r²SCAN run on ScHf2Zr4Ti (space group P4/mmm) finished: energy above hull = 117 meV/atom, cohesive energy = 5.43 eV/atom, states at Fermi level = 1.51 per eV per atom, unenhanced Sommerfeld coefficient = 28.40 mJ/(mol K²), density = 7.56 g/cm³, formation energy with spin-orbit coupling = 0.091 eV/atom
r²SCAN run on TiMnRhPt (space group F-43m) finished: energy above hull = 57 meV/atom, cohesive energy = 5.52 eV/atom, states at Fermi level = 0.71 per eV per atom, unenhanced Sommerfeld coefficient = 6.68 mJ/(mol K²), density = 11.19 g/cm³, formation energy with spin-orbit coupling = -0.757 eV/atom
PBEsol+DMFT run on WFe3Si2 (space group P4/mmm), at 12 gigapascals finished: electronic heat capacity coefficient γ = 7.644 mJ/(mol K²)
r²SCAN run on InGa2F9 (space group P321) finished: isochoric heat capacity (50 K) = 42 J/(mol K), isochoric heat capacity (100 K) = 114 J/(mol K), isochoric heat capacity (200 K) = 205 J/(mol K), isochoric heat capacity (298 K) = 246 J/(mol K), isochoric heat capacity (600 K) = 283 J/(mol K), isochoric heat capacity (1000 K) = 294 J/(mol K)